| crystal | symmetry | method | volume [A^3/atom] |
|---|---|---|---|
| KTl3(CO3)4 | R32 | r²SCAN | 13.9 |